Calculated properties

PtSO4 (No. 9) was studied in r²SCAN+rVV10, where its average Bader volume of Pt equals 22.2 Å^3, its average Bader volume of S equals 3.7 Å^3 and its average Bader volume of O equals 14.0 Å^3. Within r²SCAN, the strontium nickel gallium germanide Sr2NiGa3Ge4 (No. 115) is found to have an average Bader volume of Sr of 19.0 Å^3, an average Bader volume of Ni of 17.2 Å^3, an average Bader volume of Ga of 18.7 Å^3 and an average Bader volume of Ge of 23.1 Å^3. Within r²SCAN+U+rVV10, C6H8FeKN3O10 (No. 13) is found to have an average Bader volume of K of 18.7 Å^3, an average Bader volume of Fe of 9.3 Å^3, an average Bader volume of C of 5.8 Å^3, an average Bader volume of O of 16.9 Å^3, an average Bader volume of N of 14.2 Å^3 and an average Bader volume of H of 1.7 Å^3. Within r²SCAN+rVV10, the rubidium lanthanum holmium selenide Rb3LaHo2Se6 (No. 12) is found to have an average Bader volume of Rb of 28.4 Å^3, an average Bader volume of La of 22.0 Å^3, an average Bader volume of Ho of 16.4 Å^3 and an average Bader volume of Se of 38.7 Å^3. Within r²SCAN, Al2Cu2PdNiHf2 (No. 115) is found to have an average Bader volume of Hf of 13.3 Å^3, an average Bader volume of Ni of 17.8 Å^3, an average Bader volume of Pd of 22.1 Å^3, an average Bader volume of Cu of 16.1 Å^3 and an average Bader volume of Al of 10.1 Å^3. Within r²SCAN+rVV10, the lanthanum ruthenium iridium chloride La6RuIr2Cl3 (No. 12) is found to have an average Bader volume of La of 24.1 Å^3, an average Bader volume of Ru of 30.2 Å^3, an average Bader volume of Ir of 32.6 Å^3 and an average Bader volume of Cl of 30.8 Å^3. Within r²SCAN, Ti3NbMn2 (P4/mmm) is found to have an average Bader volume of Ti of 10.8 Å^3, an average Bader volume of Nb of 21.8 Å^3 and an average Bader volume of Mn of 17.3 Å^3. Within r²SCAN, Ta3NbFe2 (P4/mmm) is found to have an average Bader volume of Ta of 16.2 Å^3, an average Bader volume of Nb of 16.4 Å^3 and an average Bader volume of Fe of 14.6 Å^3. Within r²SCAN, AuPt2Mg3GdLa2 (No. 38) is found to have an average Bader volume of La of 23.4 Å^3, an average Bader volume of Gd of 19.6 Å^3, an average Bader volume of Mg of 8.2 Å^3, an average Bader volume of Pt of 37.3 Å^3 and an average Bader volume of Au of 44.2 Å^3. Within r²SCAN+rVV10, the barium yttrium arsenide Ba3YAs3 (No. 14) is found to have an average Bader volume of Ba of 31.6 Å^3, an average Bader volume of Y of 17.7 Å^3 and an average Bader volume of As of 48.6 Å^3. Within r²SCAN, SrCu2Zn4 (I4/mmm) is found to have an average Bader volume of Sr of 16.7 Å^3, an average Bader volume of Cu of 15.3 Å^3 and an average Bader volume of Zn of 16.4 Å^3. Within r²SCAN, intermetallic Sc12Mg3Hf (No. 123) is found to have an average Bader volume of Sc of 22.0 Å^3, an average Bader volume of Mg of 26.1 Å^3 and an average Bader volume of Hf of 47.6 Å^3. Within r²SCAN+U, the nickel titanium oxide Ni2TiO4 (No. 227) is found to have an average Bader volume of Ni of 8.4 Å^3, an average Bader volume of Ti of 8.2 Å^3 and an average Bader volume of O of 11.9 Å^3. Within r²SCAN+rVV10, ZnBeI4 (I222) is found to have an average Bader volume of Zn of 15.4 Å^3, an average Bader volume of Be of 2.7 Å^3 and an average Bader volume of I of 49.5 Å^3. Within r²SCAN+U, PtMnSbO6 (No. 7) is found to have an average Bader volume of Mn of 7.7 Å^3, an average Bader volume of Pt of 12.4 Å^3, an average Bader volume of Sb of 9.2 Å^3 and an average Bader volume of O of 11.6 Å^3. the palladium tin phosphide Pd21Sn2P6 (No. 225) was studied in r²SCAN, where its average Bader volume of Pd equals 15.7 Å^3, its average Bader volume of Sn equals 18.9 Å^3 and its average Bader volume of P equals 11.9 Å^3.